When SrPbH2O2ClBr [P3m1] (-0.8% uniaxial strain along [11-20]) is calculated with PBEsol, the volume is 18.9 Å³ per atom.

When LaMnCoP2 [I-4m2] (on the lattice of SrMnCoP2) is calculated with PET-OMat-S (machine-learned potential), the lowest optical phonon at the zone centre (negative if imaginary) is 91.72 cm⁻¹.

We ran r2SCAN+rVV10 on Sr2RhAl [R3m] and found that its nearest neighbours (Rh–Al) is 2.46 Å, its nearest neighbours (Sr–Al) is 3.29 Å and its nearest neighbours (Sr–Rh) is 3.29 Å.

We ran r2SCAN on La2Y3S4 [C2/m] and found that its field gradient Vzz (La) is -2.10 ×10²¹ V/m², its field gradient's asymmetry (La) is 0.63, its quadrupole coupling size (La) is 10.5 MHz and its highest NQR line (La) is 2.14 MHz.

When Ru7IrO16 [Immm] (at 300 K) is calculated with r2SCAN, the cubic forces at classical thermal displacements percent of harmonic is 13 and the four phonon percent of heat carrying phonons scattering is 3.

When strontium zinc oxysulfide (SrZnOS) [P6_3mc] is calculated with r2SCAN, the formation energy is -2.05 eV per atom.

When TaWTe4 (401) [Cm] (Te (out of WTe) termination above Ta (out of TaTe) and Te) is calculated with r2SCAN+rVV10, the work function is 5.08 eV.

When W on AlGaAs2(001) is calculated with r2SCAN with HSE06 band edges (remark: this method failed a lab check: a barrier's change between two contacts on one III–V crystal; this method failed a lab check: a barrier's change between two nitrides or other such compounds on Si or Ge), the electron barrier is 0.835 eV and the hole barrier is 0.904 eV.